O6Sc2W [P42/mnm] was studied in DFT (r2SCAN), where its average partial charge on scandium by Bader partitioning equals 2.15 e, its average partial charge on tungsten by Bader partitioning equals 3.20 e and its average partial charge on oxygen by Bader partitioning equals -1.25 e. Within DFT (r2SCAN), C3Ga3V4Zr2 [C2/c] is found to have an average partial charge on zirconium by Bader partitioning of 1.61 e, an average partial charge on vanadium by Bader partitioning of 1.19 e, an average partial charge on gallium by Bader partitioning of -0.79 e and an average partial charge on carbon by Bader partitioning of -1.86 e. CaGeLi2Se4 [I-42m] was studied in DFT (r2SCAN), where its average partial charge on lithium by Bader partitioning equals 0.89 e, its average partial charge on calcium by Bader partitioning equals 1.56 e, its average partial charge on germanium by Bader partitioning equals 1.06 e and its average partial charge on selenium by Bader partitioning equals -1.10 e. Within DFT (r2SCAN), Zr6N5 [C2/m] is found to have an average partial charge on zirconium by Bader partitioning of 1.65 e and an average partial charge on nitrogen by Bader partitioning of -1.98 e. Ga8Ge [Fmmm] was studied in DFT (r2SCAN), where its average partial charge on gallium by Bader partitioning equals 0.03 e and its average partial charge on germanium by Bader partitioning equals -0.22 e. Ge2RuZr [Pbam] was studied in DFT (r2SCAN), where its average partial charge on zirconium by Bader partitioning equals 1.54 e, its average partial charge on ruthenium by Bader partitioning equals -0.65 e and its average partial charge on germanium by Bader partitioning equals -0.44 e. At2Cl4Cs2Pd [I4/mmm] was studied in r2SCAN+rVV10, where its average partial charge on cesium by Bader partitioning equals 0.86 e, its average partial charge on palladium by Bader partitioning equals 0.64 e, its average partial charge on astatine by Bader partitioning equals -0.05 e and its average partial charge on chlorine by Bader partitioning equals -0.57 e. Within DFT (r2SCAN), LaPt4Sn [F-43m] is found to have an average partial charge on lanthanum by Bader partitioning of 1.63 e, an average partial charge on platinum by Bader partitioning of -0.56 e and an average partial charge on tin by Bader partitioning of 0.60 e. Within r2SCAN+rVV10, Na3NpSe8Y3 [R-3m] is found to have an average partial charge on sodium by Bader partitioning of 0.86 e, an average partial charge on yttrium by Bader partitioning of 1.97 e, an average partial charge on neptunium by Bader partitioning of 1.90 e and an average partial charge on selenium by Bader partitioning of -1.30 e. Cr5Se8 [C2/m] was studied in DFT (r2SCAN), where its average partial charge on chromium by Bader partitioning equals 1.24 e and its average partial charge on selenium by Bader partitioning equals -0.77 e. Within DFT (r2SCAN), GeInPt [R-3m] is found to have an average partial charge on platinum by Bader partitioning of -1.15 e, an average partial charge on indium by Bader partitioning of 0.68 e and an average partial charge on germanium by Bader partitioning of 0.48 e. Within DFT (r2SCAN), NaPPdS4 [I4/mcm] is found to have an average partial charge on sodium by Bader partitioning of 0.89 e, an average partial charge on palladium by Bader partitioning of 0.40 e, an average partial charge on phosphorus by Bader partitioning of 1.49 e and an average partial charge on sulfur by Bader partitioning of -0.69 e. NbTe3 [Cmcm] was studied in r2SCAN+rVV10, where its average partial charge on niobium by Bader partitioning equals 1.29 e and its average partial charge on tellurium by Bader partitioning equals -0.43 e. Within DFT (r2SCAN), Al2NiYb [Cmcm] is found to have an average partial charge on ytterbium by Bader partitioning of 1.34 e, an average partial charge on nickel by Bader partitioning of -3.01 e and an average partial charge on aluminum by Bader partitioning of 0.84 e. Ba4Bi2O9 [P-1] was studied in DFT (r2SCAN), where its average partial charge on barium by Bader partitioning equals 1.59 e, its average partial charge on bismuth by Bader partitioning equals 2.51 e and its average partial charge on oxygen by Bader partitioning equals -1.27 e. SiTe4Zr [Cmc21] was studied in r2SCAN+rVV10, where its average partial charge on zirconium by Bader partitioning equals 1.67 e, its average partial charge on silicon by Bader partitioning equals 0.38 e and its average partial charge on tellurium by Bader partitioning equals -0.51 e.